Simulation summary

Ge₂S₅ (Cm), no spin / r2SCAN+rVV10 / density: 3.03 g/cm³ / cohesive energy: 3.60 eV/atom
amorphous Si74Ta26 oxide / a learned potential / density: 3.433 g/cm³ / number density: 63.487 atoms/nm³ / mean coordination of the cations: 4.291
Cu2HgSnTe4 (I-4) / r2SCAN+rVV10 / density: 6.69 g/cm³ / energy above competing phases: 5 meV/atom / cohesive energy: 2.97 eV/atom [measured: Cu2HgSnTe4 (tetragonal, I-42m): density = 6.66 g/cm³ (directly measured, not X-ray)]
Ti3Re2NiCu3 (I4mm) / r2SCAN meta-GGA / density: 10.41 g/cm³ / energy above competing phases: 92 meV/atom / cohesive energy: 5.25 eV/atom / states at Fermi level: 0.70 per eV per atom
Rb₂Ti₂O₅ (P4/nmm) / r2SCAN meta-GGA / density: 3.89 g/cm³ / cohesive energy: 5.59 eV/atom
amorphous Sb₆Te₁₄Se₈₀ / r2SCAN+rVV10 (remark: a learned potential made the glass) / density: 4.624 g/cm³ / Young's modulus: 13.813 GPa / mean coordination: 2.136 / mean bond length: 2.484 Å / formation energy: 0.067 eV/atom
Li₄Ca₃Si₂N₆ (C2/m) / r2SCAN meta-GGA / density: 2.86 g/cm³ / energy above competing phases: 8 meV/atom / cohesive energy: 4.53 eV/atom
Zr₂B (R3̄m) / r2SCAN meta-GGA / density: 6.28 g/cm³ / energy above competing phases: 32 meV/atom / cohesive energy: 6.36 eV/atom / states at Fermi level: 0.53 per eV per atom
MnTe (F-43m) / r2SCAN meta-GGA / density: 4.83 g/cm³ / energy above competing phases: 21 meV/atom / cohesive energy: 3.34 eV/atom [measured: MnTe (P63/mmc): cohesive energy = 585 kJ/mol (heats of formation); MnTe (hexagonal, P63/mmc): density = 6 g/cm³ (298 K)]
amorphous Ge₄₈As₁₃Te₃₉ / r2SCAN+rVV10 (remark: a learned potential made the glass) / density: 5.42 g/cm³
amorphous 64SiO₂·36MgO / r2SCAN+rVV10 (remark: a learned potential made the glass) / density: 2.579 g/cm³ / Young's modulus: 82.231 GPa / mean coordination of the cations: 4.240 / mean bond length: 1.784 Å / formation energy: -2.967 eV/atom
Lu₆Y₄Te₁₅ (C2/m) / r2SCAN+D4 / density: 6.52 g/cm³ / energy above competing phases: 48 meV/atom